Computed values

Tm3O4F in R-3m by r2SCAN, harmonic, at constant volume => C_v (r2SCAN, harmonic, T = 298 K) 161.6 J/(mol K)
orthorhombic tantalum niobium boride (Ta3Nb2B6) in Cmmm by r2SCAN => hull distance 11 meV atom⁻¹, energy of cohesion 7.56 eV/atom, electronic density of states at the Fermi level N(E_F) 0.24 per eV per atom, unrenormalised electronic heat capacity coefficient 6.2 mJ/(mol K²), ρ 11.19 g/cm³, formation energy with SOC -0.845 eV/atom
tetragonal Ti-Rh-Co-Tl compound TiRhCoTl in I-4m2, fixed TiRhCoCd cell by PBEsol+DMFT => γ_el 22.100 mJ/(mol K²)
CuVSbO6 in Pc by harmonic phonons (r2SCAN+U, with PBEsol+U's Born charges) => r2SCAN+U top-to-bottom frequency ratio of the first phonon gap (1 if gapless) 1, r2SCAN+U ZPE 71.2 meV atom⁻¹, phonon entropy at 298 K calculated with r²SCAN+U 157.5 J/(mol K), phonon heat capacity at 298 K in the harmonic approximation (r2SCAN+U) 166.5 J/(mol K)
HgGa4Sb4Te in R3m by r2SCAN+rVV10 => vibrational contribution to the entropy at 50 K 81 J/(mol K), vibrational contribution to the entropy at 100 K 179 J/(mol K), vibrational contribution to the entropy at 200 K 322 J/(mol K), vibrational contribution to the entropy at 298 K 415 J/(mol K), vibrational contribution to the entropy at 600 K 586 J/(mol K), vibrational contribution to the entropy at 1000 K 712 J/(mol K)
rhombohedral rubidium protactinium oxide (Rb8PaO6) in R-3 by r2SCAN+rVV10 => hull distance 0.0 meV atom⁻¹, energy of cohesion 3.93 eV/atom, electronic density of states at the Fermi level N(E_F) 0.12 per eV per atom, unrenormalised electronic heat capacity coefficient 4.2 mJ/(mol K²), ρ 3.74 g/cm³, formation energy with SOC -1.897 eV/atom
Ba2OTe in Cmcm by r2SCAN+rVV10 => Cv (T = 50 K) 49.2 J/(mol K), Cv (T = 100 K) 73.6 J/(mol K), Cv (T = 200 K) 90.0 J/(mol K), Cv (T = 298 K) 95.2 J/(mol K), Cv (T = 600 K) 98.4 J/(mol K), Cv (T = 1000 K) 99.2 J/(mol K)
tetragonal hafnium tantalum niobium carbide (HfTaNbC3) in I4mm by PBEsol+DMFT => γ_el 4.470 mJ/(mol K²)